When the monoclinic AlNbO4(001)/monoclinic Sb2AsS2(20-1) interface is calculated with r2SCAN+rVV10, the work of separation is 0.40 J/m², the shortest distance across is 3.01 Å and the interface dipole is 0.04 eV.
When the α2-Ti3Al(10-10)/orthorhombic CuSbS2(001) interface is calculated with r2SCAN+rVV10 (remark: this method failed a lab check: work of separation), the work of separation is 3.40 J/m².
When the tetragonal NbTe4(100)/monoclinic Pd5B2(201) interface is calculated with r2SCAN+rVV10, the work of separation is 1.57 J/m², the shortest distance across is 2.57 Å and the contact potential is 0.188 eV.
When the cubic Rb2PtCl6(110)/cubic MgTe2(110) interface, fit 2 is calculated with r2SCAN+rVV10, the work of separation is 0.249 J/m², the shortest distance across is 2.52 Å and the interface dipole is -0.0600 eV.
We ran r2SCAN+rVV10 on Pnma BaCu2Se2(001) on P-421m BaTe3(101) and found that its work of separation is 0.986 J/m², its shortest distance across is 2.54 Å and its interface dipole is 1.05 eV.
We ran r2SCAN+rVV10 on the trigonal SnSe2(0001)/rutile CoF2(100) interface and found that its work of separation is 0.25 J/m², its shortest distance across is 3.06 Å and its interface dipole is -0.20 eV.
We ran r2SCAN+rVV10 on I-42d CdSnP2(101) on I-42d CuInSe2(101), fit 2 and found that its work of separation is 0.98 J/m², its shortest distance across is 2.17 Å and its interface dipole is -0.21 eV.
When the cubic NiAl(110)/cubic ScSb(100) interface is calculated with r2SCAN+rVV10, the work of separation is 1.61 J/m², the shortest distance across is 2.57 Å and the contact potential is 0.538 eV.
We ran r2SCAN+rVV10 on Pnma CaTiO3(100) on Pnma GdAlO3(001) and found that its work of separation is 3.22 J/m², its shortest distance across is 1.89 Å and its interface dipole is -0.299 eV.
When the fcc Cu(100)/hexagonal Sr(0001) interface, fit 2 is calculated with r2SCAN+rVV10, the work of separation is 1.90 J/m², the shortest distance across is 2.76 Å and the contact potential is 1.79 eV.
We ran r2SCAN+rVV10 on the tetragonal Sn(101)/InSe(0001) [P-6m2] interface (remark: this method failed a lab check: work of separation) and found that its work of separation is 0.33 J/m².
When TaS2 (1T polytype, 2 layers) is calculated with r2SCAN+rVV10 (remark: this method failed a lab check: work of separation), the work of separation is 0.352 J/m².
We ran r2SCAN+rVV10 on the K(110)/Si-terminated Mo3Si(110) interface and found that its work of separation is 1.11 J/m², its work of adhesion (at most twice the metal's surface energy) is 0.26 J/m², its contact angle is 0 degrees and its spacing is 2.38 Å.
We ran r2SCAN+rVV10 on the In(101)/V-terminated V2AlC(0001) interface and found that its work of separation is 3.14 J/m², its work of adhesion (at most twice the metal's surface energy) is 1.03 J/m², its contact angle is 0 degrees and its spacing is 2.33 Å.
When the tetragonal PbF4(001)/cubic ScPtSb(110) interface is calculated with r2SCAN+rVV10, the work of separation is 5.56 J/m² and the shortest distance across is 1.85 Å.
We ran r2SCAN+rVV10 on the fluorite-type HgF2(111)/ε-GaSe(0001) interface and found that its work of separation is 0.50 J/m², its shortest distance across is 3.19 Å and its interface dipole is 1.32 eV.
We ran r2SCAN+rVV10 on Cc Cu2SiSe3(010) on Ia-3 Gd2O3(110) and found that its work of separation is 1.57 J/m², its shortest distance across is 1.65 Å and its interface dipole is 3.01 eV.
When the bcc Cr(110)/cubic La2O3(110) interface is calculated with r2SCAN+rVV10 (remark: this method failed a lab check: work of separation), the work of separation is 1.53 J/m².
When Fm-3m AcH2(111) on Cmc21 K2S3(110) is calculated with r2SCAN+rVV10 (remark: this method failed a lab check: work of separation), the work of separation is 1.87 J/m².
We ran r2SCAN+rVV10 on the half-Heusler HoNiSb(110)/cubic SrTiO3(110) interface and found that its work of separation is 1.71 J/m², its shortest distance across is 1.99 Å and its interface dipole is -0.0854 eV.
When the bcc Mo(100)/orthorhombic Mg2SiO4(010) interface is calculated with r2SCAN+rVV10 (remark: this method failed a lab check: work of separation), the work of separation is 1.67 J/m².
When Cmcm YSi(001) on P21/c Co2Al9(101) is calculated with r2SCAN+rVV10, the work of separation is 2.37 J/m², the shortest distance across is 2.21 Å and the contact potential is -1.14 eV.
When I-42d CuAlS2(101) on I-42d AgGaS2(110) is calculated with r2SCAN+rVV10, the work of separation is 0.484 J/m², the shortest distance across is 2.19 Å and the interface dipole is 0.0728 eV.
We ran r2SCAN+rVV10 on the Al3Sc(111)/Ni2B(101) interface (remark: this method failed its lab check) and found that its work of separation is 3.83 J/m², its work of adhesion (at most twice the metal's surface energy) is 3.00 J/m² and its contact angle is 0 degrees.
We ran r2SCAN+rVV10 on the 4H-CdBr2(0001) [4H polytype]/tetragonal AlInAs2(112) [zincblende (110)] interface and found that its work of separation is 0.185 J/m², its shortest distance across is 3.61 Å and its interface dipole is -0.0753 eV.
When the hexagonal Tc(0001)/orthorhombic AgCu2PS4(010) interface is calculated with r2SCAN+rVV10 (remark: this method failed a lab check: work of separation), the work of separation is 2.27 J/m².
We ran r2SCAN+rVV10 on the hexagonal TaSi2(10-10)/monoclinic Cu2SiSe3(010) interface (remark: this method failed a lab check: work of separation) and found that its work of separation is 1.76 J/m².
We ran r2SCAN+rVV10 on P63/mmc GaSe(0001) on I4/mmm Bi2O2Se(101) and found that its work of separation is 0.266 J/m², its shortest distance across is 3.36 Å and its interface dipole is 0.00652 eV.
When the cubic K2SiF6(110)/orthorhombic HfGeTe4(010) interface is calculated with r2SCAN+rVV10, the work of separation is 0.131 J/m², the shortest distance across is 3.28 Å and the interface dipole is -0.0664 eV.
We ran r2SCAN+rVV10 on the bcc Li(100)/β-WP2(010) interface and found that its work of separation is 1.99 J/m², its shortest distance across is 2.25 Å and its contact potential is -1.99 eV.
We ran r2SCAN+rVV10 on the orthorhombic RuB2(001)/CdSb-type ZnAs(001) interface (remark: this method failed a lab check: work of separation) and found that its work of separation is 2.15 J/m².
We ran r2SCAN+rVV10 on Fm-3m HfO2(110) on Fd-3m Lu2Ti2O7(110) and found that its work of separation is 2.11 J/m², its shortest distance across is 1.90 Å and its interface dipole is -0.02 eV.